Computed values

Task: estimate the the study of a defect in DD-RSH-CAM (with r2SCAN+rVV10's lattice and size correction) result for interstitial H in LiAs3O8 (P21/c).
Answer: E_f(H_i⁺) at the VBM (DD-RSH-CAM, relative to H2 gas) -3.00 eV